Na2TiI6 (P21/c)
functional: r²SCAN+rVV10
nearest-neighbour Ti–I distance: 2.76 Å
nearest-neighbour Na–I distance: 3.18 Å

tetragonal intermetallic Y4Au3Li (P4/mmm), (001) plane strained biaxially by -2.4%
functional: LDA
cell volume per atom: 21.8 Å³/atom

Rb2WO4 (C2/m), Ta on W's site
functional: r²SCAN with HSE06 band edges
remark: further charges may be stable
number of singly occupied orbitals in the +1 charge state: 0.00
number of singly occupied orbitals in the 0 charge state: 1
number of singly occupied orbitals in the -1 charge state: 0.00

monoclinic ZnRu2N6H18Br7 (P21/m)
functional: r²SCAN+rVV10
depth of the opposite-spin VBM below the overall VBM: 0.09 eV
conduction band edge splitting ΔE_c between spin channels: 1.27 eV